Computed values

R-3c Cr2O3(01-12) on F-43m SiC(110)
functional: r2SCAN+rVV10
work of separation: 2.03 J m-2
minimum interfacial distance: 1.47 Å
interface dipole potential step ΔV: -1.43 eV

P2_13 FeSi(110) covered by Pnma Sb2S3(100)
functional: r2SCAN+rVV10
work of separation: 1.57 J m-2
minimum interfacial distance: 2.06 Å
interface dipole potential step ΔV: -0.88 eV

I-42d CuGaSe2(110) covered by P-4m2 Ga2AsP(112) [zincblende (110)], coincidence cell 2
functional: r2SCAN+rVV10
work of separation: 1.45 J m-2
minimum distance across the interface: 2.21 Å
interfacial dipole shift: -0.07 eV

I4/mmm Bi2O2Te(103) covered by Amm2 KNbO3(010)
functional: r2SCAN+rVV10
work of separation: 0.918 J m-2
minimum interfacial distance: 1.93 Å
interface dipole potential step ΔV: 0.206 eV

I4_1/amd TaBO4(100) covered by P6_3/mmc YCuO2(11-20)
functional: r2SCAN+rVV10
work of separation: 1.46 J m-2
minimum interfacial distance: 1.94 Å
interface dipole potential step ΔV: -1.45 eV

I-42d CdSnAs2(100) covered by Fm-3m LaSe(100)
functional: r2SCAN+rVV10
remark: this method failed a lab check: work of separation
work of separation: 0.95 J m-2

K(110) on MoSi2(110) (molybdenum disilicide structure)
functional: r2SCAN+rVV10
work of separation: 0.84 J m-2
effective work of adhesion min(W_sep, 2γ_metal): 0.26 J m-2
wetting angle θ: 0 degrees
equilibrium interface separation d_eq: 2.91 Å

P2/c ScNbO4(010) covered by C2/c Nb2O5(111)
functional: r2SCAN+rVV10
work of separation: 1.00 J m-2
minimum interfacial distance: 2.09 Å
interface dipole potential step ΔV: 0.42 eV

YTaO4(010) with a Ta(110) overlayer
functional: r2SCAN+rVV10
remark: this method failed a lab check: a work of adhesion's change between two substrates
work of separation: 1.72 J m-2
effective work of adhesion min(W_sep, 2γ_metal): 1.72 J m-2
wetting angle θ: 113 degrees

anatase-type TiO2(101) with an Ir(001) overlayer
functional: r2SCAN+rVV10
remark: this method failed a lab check: a work of adhesion's change between two substrates
work of separation: 1.39 J m-2
effective work of adhesion min(W_sep, 2γ_metal): 1.39 J m-2
wetting angle θ: 128 degrees

Cmcm Nb2B3(010) covered by Im-3m Nb(110)
functional: r2SCAN+rVV10
work of separation: 4.18 J m-2
minimum interfacial distance: 2.70 Å
junction contact potential: 0.511 eV

F-43m SiC(110) covered by P4_2/mnm MgF2(110)
functional: r2SCAN+rVV10
work of separation: 1.16 J m-2
minimum interfacial distance: 1.65 Å
interface dipole potential step ΔV: -0.98 eV

Pmmn Cu3Ge(001) covered by Fm-3m YSe(100)
functional: r2SCAN+rVV10
work of separation: 1.75 J m-2
minimum interfacial distance: 2.87 Å
junction contact potential: -1.98 eV

C2/m SrBi2O4(100) covered by P6_3/mmc BN(0001)
functional: r2SCAN+rVV10
work of separation: 0.298 J m-2
minimum interfacial distance: 3.34 Å
interface dipole potential step ΔV: -0.0351 eV

F-43m SiC(110) covered by Im-3m Cr(110)
functional: r2SCAN+rVV10
remark: this method failed a lab check: work of separation
work of separation: 4.58 J m-2

Mo(110) on Ti2N(101) (anti-rutile structure)
functional: r2SCAN+rVV10
work of separation: 3.77 J m-2
effective work of adhesion min(W_sep, 2γ_metal): 3.77 J m-2
wetting angle θ: 83 degrees
equilibrium interface separation d_eq: 1.95 Å

Cmcm La3TaO7(001) covered by Fm-3m ScS(100)
functional: r2SCAN+rVV10
remark: this method failed a lab check: work of separation
work of separation: 1.54 J m-2

F-43m CdS(110) covered by P2/c MgWO4(110)
functional: r2SCAN+rVV10
work of separation: 0.404 J m-2
minimum interfacial distance: 2.32 Å
interface dipole potential step ΔV: -0.387 eV

Pm-3m Ca3SnO(110) covered by I-42m Cu2ZnSiTe4(110)
functional: r2SCAN+rVV10
work of separation: 1.26 J m-2
minimum interfacial distance: 2.50 Å
interface dipole potential step ΔV: 2.80 eV

R-3m Al4C3(0001) covered by Pm-3m KMgF3(100)
functional: r2SCAN+rVV10
work of separation: 0.806 J m-2
minimum interfacial distance: 2.01 Å
interface dipole potential step ΔV: -0.899 eV

Fm-3m Ag(100) on Pbcn FeAl3Si2(001)
functional: r2SCAN+rVV10
work of separation: 2.32 J m-2
minimum interfacial distance: 2.48 Å
junction contact potential: -0.42 eV

Pm-3m TiIr3(110) covered by Fm-3m Rh(110), coincidence cell 3
functional: r2SCAN+rVV10
work of separation: 6.46 J m-2
minimum interfacial distance: 2.66 Å
junction contact potential: -0.225 eV

P4/nmm BaZrN2(001) covered by P-3m1 Sc2C(0001)
functional: r2SCAN+rVV10
remark: this method failed a lab check: work of separation
work of separation: 0.42 J m-2

P-62m CaAgAs(10-10) on R-3m Bi2Te2S(0001)
functional: r2SCAN+rVV10
work of separation: 0.70 J m-2
minimum interfacial distance: 3.17 Å

Fm-3m NdN(100) covered by Fm-3m PbTe(100)
functional: r2SCAN+rVV10
work of separation: 0.680 J m-2
minimum interfacial distance: 2.34 Å
interface dipole potential step ΔV: 0.970 eV

R-3m MgCN2(01-12) covered by Im-3m K(100)
functional: r2SCAN+rVV10
remark: this method failed a lab check: work of separation
work of separation: 0.275 J m-2

P2_1/m HfSe3(001) covered by F-43m ZnS(110)
functional: r2SCAN+rVV10
work of separation: 0.33 J m-2
minimum interfacial distance: 3.07 Å
interface dipole potential step ΔV: 0.73 eV

I4_1/amd TbPO4(110) covered by Pm-3m PrB6(111)
functional: r2SCAN+rVV10
remark: this method failed a lab check: work of separation
work of separation: 1.01 J m-2

Pnnm OsAs2(001) covered by P6_322 CaTa4O11(10-12)
functional: r2SCAN+rVV10
work of separation: 1.31 J m-2
minimum interfacial distance: 1.85 Å
interface dipole potential step ΔV: -0.45 eV

P-4m2 InGaAs2(100) [zincblende (110)] on P4mm BaTiO3(100)
functional: r2SCAN+rVV10
work of separation: 0.699 J m-2
minimum interfacial distance: 2.25 Å
interface dipole potential step ΔV: 0.0363 eV

C2/m TaSb2(001) on Pm-3m YbIn(110)
functional: r2SCAN+rVV10
work of separation: 2.36 J m-2
minimum interfacial distance: 2.80 Å
junction contact potential: 0.11 eV

R-3m AgInO2(01-12) covered by Fm-3m KBr(100)
functional: r2SCAN+rVV10
work of separation: 0.470 J m-2
minimum interfacial distance: 2.85 Å
interface dipole potential step ΔV: -1.00 eV